K₃TbSi₃O₈(OH)₂ [Pnma, #62] by r²SCAN -> unit cell volume (76 atoms) 1052 Å³
stannite Cu₂CdSnSe₄ by optB86b-vdW -> unit cell volume (16 atoms) 396.6 Å³
Al₂NP [P3m1, #156] by PBE+D3 (remark: doubtful) -> unit cell volume 119.5 Å³, number of atoms in the cell 8
Sc₅TiZn₄ [P4/mmm, #123] by r²SCAN -> volume of the conventional unit cell (Z = 1) 190.7 Å³
L10 FeCo [P4/mmm] by HSE -> volume of the conventional unit cell (2 atoms) 23.59 Å³, volume per atom 11.79 Å³
Mg₂GeSnO₆ [R3, #146] by SevenNet-0+D3(BJ) (machine-learned potential) -> volume of the conventional unit cell (hexagonal axes, 30 atoms) 319.6 Å³
Ga₈Ge₂As₈H₉Cl₈F [P3m1, #156] by r²SCAN+rVV10 -> cell volume (36 atoms) 756.0 Å³, volume per atom 21.00 Å³
Y₂Mo₄Si₃C₃ [C2/c, #15] by r²SCAN -> cell volume V (48 atoms) 678.2 Å³